First-principles data

| compound | symmetry | theory | result |
|---|---|---|---|
| tetragonal Cu3O4 (copper oxide) | I41/a | DFT (r2SCAN) | net moment per formula unit 0.00 μB |
| trigonal Cu3Si2O7 | P-3m1 | r2SCAN+D4 | magnetic moment per formula unit 0.00 μB |
| Gd2Re2C3 | C2/m | DFT (r2SCAN) | magnetic moment 0.00 μB/formula unit |
| hexagonal TiCrC (titanium chromium carbide) | P-62m | DFT (r2SCAN) | total magnetic moment per formula unit 1.28 μB |